Simulation summary

With DFT-LDA, we obtain for tetragonal CdPb3Cu2O6 (P4mm) a net magnetic moment of 0.00 μB/formula unit.